First-principles data

We ran PBEsol+DMFT on tetragonal HfMo$_2$VC$_4$ in P4/mmm, #123 and found that its electronic heat capacity coefficient γ is 10.656 mJ/(mol K²).

We ran PBEsol+DMFT on tetragonal ZrNb$_3$N$_4$ in I4/mmm, #139 and found that its electronic heat capacity coefficient γ is 10.184 mJ/(mol K²).

We ran PBEsol+DMFT on tetragonal Co$_2$MgAl in I4/mmm, #139 and found that its electronic heat capacity coefficient γ is 6.340 mJ/(mol K²).

We ran PBEsol+DMFT on tetragonal WPt$_2$Ni in P4/mmm, #123 and found that its electronic heat capacity coefficient γ is 18.548 mJ/(mol K²).

When tetragonal SrPd$_2$SnP in I4mm, #107 (+1.2% biaxial strain in the (001) plane) is calculated with PBEsol+DMFT, the electronic heat capacity coefficient γ is 4.040 mJ/(mol K²).

When CoAl4Cu3 in P3m1 is calculated with PBEsol+DMFT, the electronic heat capacity coefficient γ is 15.984 mJ/(mol K²).

We ran PBEsol+DMFT on tetragonal NiAsO$_4$ in I4$_1$md, #109 and found that its electronic heat capacity coefficient γ is 24.108 mJ/(mol K²).

We ran PBEsol+DMFT on monoclinic Zr$_2$TiVTe$_8$ in C2/m, #12 and found that its electronic heat capacity coefficient γ is 66.77 mJ/(mol K²).

When tetragonal titanium aluminide (TiAl) in I4$_1$/amd, #141 is calculated with PBEsol+DMFT, the electronic heat capacity coefficient γ is 2.518 mJ/(mol K²).

When NbTe2 in R3m is calculated with PBEsol+DMFT, the electronic heat capacity coefficient γ is 9.084 mJ/(mol K²). In experiments on NbTe2 (C2/m), the Sommerfeld coefficient is 3 mJ/(mol K²).

We ran PBEsol+DMFT on cubic Ti$_3$In in Fm$\bar{3}$m, #225 and found that its electronic heat capacity coefficient γ is 44.80 mJ/(mol K²).

When monoclinic RuTlOCl$_4$ in C2/m, #12 is calculated with PBEsol+DMFT, the electronic heat capacity coefficient γ is 4.676 mJ/(mol K²).